{"formula": "BAsO3", "sg": "Fdd2", "xc": "r²SCAN", "cell volume V [Å³]": 1404, "number of formula units Z": 16}
{"formula": "C4H8ClN3O", "sg": "#14", "xc": "r2SCAN+rVV10", "unit cell volume (Z = 4) [Å³]": 639.2}
{"formula": "F8 Li2 U1", "sg": "#139", "xc": "PBEsol", "volume of the conventional unit cell [Å³]": 273.1, "number of formula units Z": 2}
{"formula": "As6 B1 In5", "sg": "#6", "xc": "PBEsol", "volume of the unit cell [Å³]": 305.2, "number of atoms in the cell": 12}